We ran r2SCAN on CaZrSe3 [P6/mmm] and found that its cell volume V is 340.5 Å³, its number of formula units Z is 2 and its volume per atom is 34.05 Å³.
When Sr2PdPtP2 [Imm2] is calculated with r2SCAN, the cell volume V (12 atoms) is 258.8 Å³ and the volume per atom is 21.57 Å³.
When barium titanium ruthenium oxide (Ba<sub>2</sub>TiRuO<sub>6</sub>) [Pmm2, #25] is calculated with PBEsol, the cell volume V is 125.9 Å³ and the number of atoms in the cell is 10.
When monoclinic potassium chlorate [P2<sub>1</sub>/m, #11] is calculated with HSE06, the cell volume V (Z = 2) is 181.4 Å³.
We ran LDA on silver bismuth selenide (Ag<sub>3</sub>BiSe<sub>4</sub>) [I-42m, #121] and found that its cell volume V (Z = 2) is 422.0 Å³ and its volume per atom is 26.37 Å³.
We ran PBEsol on ScGaMgSe2Te2 [No. 5] and found that its cell volume V is 417.4 Å³ and its number of formula units Z is 2.
When GeIrSi<sub>3</sub>V<sub>3</sub> [R3, #146] is calculated with HISS, the cell volume V (hexagonal axes) is 313.6 Å³ and the number of atoms in the cell is 24.
When ZnLaYAl intermetallic [F-43m, #216] is calculated with PBEsol, the cell volume V (Z = 4) is 388.7 Å³.
We ran LDA on mercury indium sulfide (Hg<sub>3</sub>In<sub>2</sub>S<sub>6</sub>) [P3m1, #156] and found that its cell volume V (11 atoms) is 262.0 Å³.
We ran PET-OMAD-S (machine-learned potential) on lead platinum tungsten oxide (PbPtWO<sub>6</sub>) [P312, #149] and found that its cell volume V (Z = 1) is 126.4 Å³ and its volume per atom is 14.05 Å³.
We ran MS1 on scandium sulfide (Sc<sub>4</sub>S) [R-3m, #166] and found that its cell volume V (hexagonal axes) is 347.2 Å³, its number of formula units Z is 3 and its volume per atom is 23.15 Å³.
We ran vdW-DF on Cu2Pt [R32] and found that its cell volume V (hexagonal axes, Z = 6) is 256.3 Å³ and its volume per atom is 14.24 Å³.
When V6BC3 [Amm2] is calculated with PBEsol, the cell volume V (20 atoms) is 182.0 Å³.
We ran r2SCAN+rVV10 on lithium cobalt silicide (LiCo<sub>2</sub>Si) [Fm-3m, #225] and found that its cell volume V is 157.1 Å³ and its number of formula units Z is 4.
We ran r2SCAN on cubic titanium trialuminide and found that its cell volume V is 61.80 Å³, its number of atoms in the cell is 4 and its volume per atom is 15.45 Å³.
When Cl<sub>7</sub>H<sub>3</sub>NSb [R3, #146] is calculated with r2SCAN+D4, the cell volume V (hexagonal axes) is 736.9 Å³ and the number of formula units Z is 3.
We ran PET-MAD-S 1.6 (machine-learned potential) on tungsten molybdenum nitride (WMoN<sub>2</sub>) [Pnnm, #58] (remark: doubtful: the cells may differ in a second way, such as a distortion that only some of them made, so their differences needn't come from the stated change) and found that its cell volume V (8 atoms) is 79.85 Å³.
We ran HSE06 on Al<sub>3</sub>AsInSb<sub>3</sub> [P1, #1] and found that its cell volume V is 463.4 Å³, its number of formula units Z is 2 and its volume per atom is 28.96 Å³.
When tin titanium telluride (SnTi<sub>3</sub>Te<sub>8</sub>) [P-4, #81] is calculated with PBEsol, the cell volume V is 327.1 Å³, the number of atoms in the cell is 12 and the volume per atom is 27.26 Å³.
We ran r2SCAN on Cd<sub>5</sub>STe<sub>4</sub> [I4/m, #87] and found that its cell volume V is 535.7 Å³ and its number of formula units Z is 2.
We ran r2SCAN+rVV10 on potassium strontium beryllium chloride (KSrBeCl<sub>5</sub>) [C2/c, #15] and found that its cell volume V is 913.3 Å³, its number of atoms in the cell is 32 and its volume per atom is 28.54 Å³.
We ran PBEsol on La<sub>2</sub>Al<sub>17</sub> intermetallic [R-3m, #166] and found that its cell volume V (hexagonal axes, Z = 3) is 1044 Å³ and its volume per atom is 18.31 Å³.
When Sr5CaCd4 [P4/mmm] is calculated with PET-OMat-S (machine-learned potential), the cell volume V (10 atoms) is 367.2 Å³.
We ran r2SCAN+D3(BJ) on AlAsBiIn [R3m, #160] and found that its cell volume V (hexagonal axes) is 356.4 Å³ and its number of atoms in the cell is 12.